Task: estimate the r2SCAN+U result for O$_8$Sr$_2$Ti$_3$ (space group C2/m, monoclinic).
Answer: net magnetic moment 0.00 μB per formula unit

Task: estimate the DFT-r2SCAN result for ZnMnO2 (space group Pmc21).
Answer: magnetic moment per formula unit 0.00 μB

Task: estimate the DFT-r2SCAN result for rock-salt rubidium bromide.
Answer: total magnetic moment 0.00 μB per formula unit

Q: What does LDA (VWN) give for Pb2FeMoO6 (space group Fm-3m, cubic)?
A: The net moment per formula unit is 4.0 μB.

Task: estimate the DFT (LDA) result for BiCePd (space group P6$_3$/mmc, hexagonal).
Answer: total spin moment 0.96 μB per formula unit

Q: What does DFT-r2SCAN give for AlN$_5$Ti$_3$ (space group Cm, monoclinic)?
A: The total magnetic moment is 0.00 μB per formula unit.

Q: What does DFT-r2SCAN give for GaNi$_{16}$Sr$_2$ (space group R3m, rhombohedral)?
A: The total magnetic moment is 8.22 μB/formula unit.

Q: What does DFT-r2SCAN give for GeTeU (space group I4/mmm, tetragonal)?
A: The magnetic moment is 0.00 μB/formula unit.

Q: What does DFT-r2SCAN give for strontianite (SrCO3) (space group Pnma)?
A: The magnetic moment is 0.00 μB per formula unit.

Task: estimate the DFT-r2SCAN result for CoSi$_{11}$Y$_{20}$ (space group Amm2, orthorhombic).
Answer: net magnetic moment per f.u. 0.00 Bohr magnetons

Task: estimate the DFT-PBE result for AlBFe$_3$ (space group Pm-3m, cubic) (remark: another spin order may be lower).
Answer: net magnetic moment 4.06 μB per formula unit

Task: estimate the HLE17 result for Cd$_3$Mn$_3$Se$_4$Te$_2$ (space group P3m1, trigonal) (remark: not the ground state).
Answer: magnetic moment per formula unit 15.0 μB

Task: estimate the DFT-HSE06 result for CuS$_2$Sc (space group R-3m, rhombohedral).
Answer: magnetic moment 0.00 μB/formula unit

Q: What does r2SCAN+rVV10 give for CoPt (space group Pm-3m, cubic) (remark: another spin order may be lower)?
A: The total magnetic moment is 2.45 μB per formula unit.

Q: What does r2SCAN+rVV10 give for F$_8$FeSb$_2$ (space group C2/m, monoclinic) (remark: another spin order may be lower)?
A: The magnetic moment is 4.00 μB per formula unit.

Q: What does r2SCAN+rVV10 give for TlErTe2 (space group R-3m, rhombohedral) (remark: 4f moments left out)?
A: The net magnetic moment is 0.00 μB per formula unit.